Mn₃FeCr₈O₁₆ (manganese iron chromium oxide) (space group Cm, #8) by r2SCAN+U → magnetisation 0.19 T
K₄BiPu₃S₈ (potassium bismuth plutonium sulfide) (space group R-3m, #166) by r2SCAN+rVV10 → magnetisation 0.41 T
K2PaF6 (space group P42/mnm) by r²SCAN → magnetisation 0.061 T
rhombohedral Y₂Fe₁₇N₃ by r²SCAN → magnetisation 1.88 T, spin polarisation at Fermi level 10 % [experiment: Y2Fe17N3 (phase not stated): saturation magnetisation = 1.47 T]
Cu₃Ru₄O₁₂ (copper ruthenium oxide) (space group Im-3, #204) by r²SCAN → magnetisation 0.41 T, spin polarisation at Fermi level -97 %
intermetallic FePdPt₆ (space group P4/mmm, #123) by r²SCAN → magnetisation 0.53 T, spin polarisation at Fermi level -8 %
Sr3Mn2WO9 (space group P-3m1) by r²SCAN → magnetisation 0.51 T, spin polarisation at Fermi level 100 %
EuThTe₆ (europium thorium telluride) (space group Amm2, #38) by r2SCAN+rVV10 → magnetisation 0.30 T, spin polarisation at Fermi level 64 %
RbMnRuAs₂ (rubidium manganese ruthenium arsenide) (space group I-4m2, #119) by r²SCAN → magnetisation 0.27 T, spin polarisation at Fermi level -63 %
K₂Cu₂NpS₄ (potassium copper neptunium sulfide) (space group C2/m, #12) by r²SCAN → magnetisation 0.17 T
HfRhIrIn (space group F-43m) by r²SCAN → magnetisation 0.073 T, spin polarisation at Fermi level -27 %
Li₂PbUBr₈ (lithium lead uranium bromide) (space group P-1, #2) by r2SCAN+U → magnetisation 0.058 T